Calculated properties

1. Au₂Sr₃As₄ (C2/m): r²SCAN+rVV10 N(EF) 0.089 per eV per atom
2. VCsOCl₄ (C2): r²SCAN+rVV10 closest V–O contact distance 1.57 Å, closest V–Cl contact distance 2.25 Å, closest Cs–Cl contact distance 3.49 Å
3. SrC2-II (C2/c): r²SCAN shifted to the HSE06 gap refractive index at 589 nm in a direction 10° from the a axis 1.80, n (λ = 589 nm, E at 27° to c) 1.93, n (E ∥ b, λ = 589 nm) 1.96
4. Cu₂LuLi₂Te₄ (R3̄m): r²SCAN+D4 shear modulus G 17 GPa, Young's modulus 44 GPa
5. In6Sn2Bi (C2/c): r2SCAN In 5s projected DOS at the Fermi level (states/eV per In atom) 0.10, In 5p projected DOS at the Fermi level (states/eV per In atom) 0.28, Sn 5s projected DOS at the Fermi level (states/eV per Sn atom) 0.059, Sn 5p projected DOS at the Fermi level (states/eV per Sn atom) 0.46, Bi 6s projected DOS at the Fermi level (states/eV per Bi atom) 0.036, Bi 6p projected DOS at the Fermi level (states/eV per Bi atom) 0.52
6. Ge₃Si (P4̄m2), (100) face, GeSi-terminated, with 2 Ge beneath: r2SCAN electron work function 4.99 eV
7. MgHfN2 (Pnma), at 600 K: r2SCAN intragranular κ_lat along the a axis (grain size 100 nm) 4.5 W/m-K, grain-interior phonon thermal conductivity parallel to b at 100 nm grain size 9.3 W/m-K, κL along c in a single 100 nm grain 3.3 W/m-K
8. WVAsP (Pmn2₁): r2SCAN abs(m_spin) on V (SOC) 0.87 Bohr magnetons
9. Na2CuBe2O4 (C2/m): HSE06 magnitude of the largest Cu magnetic moment within atomic spheres 0.71 Bohr magnetons, magnitude of the largest O magnetic moment within atomic spheres 0.13 Bohr magnetons
10. Ir₂SrP₂ (P3₂21): r2SCAN largest squared electromechanical coupling factor for thickness-shear vibration 7.2 %, largest thin-film piezoelectric coefficient e31,f 1.86 C m⁻², energy harvesting figure of merit in the optimum orientation 9.4 GPa
11. SnBaTeO₆ (P312): r2SCAN V/N 15.9 Å³/atom
12. CsErZnTe3 (Cmcm): HSEsol, of the electrons alone, at long wavelengths double refraction 0.394, refraction index 2.443
13. BiK₂SbS₂Te₂ (P2₁/m), 2 + 2 superlattice: LDA (remark: doubtful: it includes the strain energy of another functional's geometry) ΔEf -0.69 eV per atom
14. RbH₂SI (Pmma): r2SCAN computed energy gap 4.37 eV
15. Ga₃V₄ (I4/mmm): r2SCAN V 3d projected DOS at the Fermi level (states/eV per V atom) 1.16, Ga 4s projected DOS at the Fermi level (states/eV per Ga atom) 0.035, Ga 4p projected DOS at the Fermi level (states/eV per Ga atom) 0.13
16. Cs4Ca3F10 (I4/mmm): r2SCAN K0 46 GPa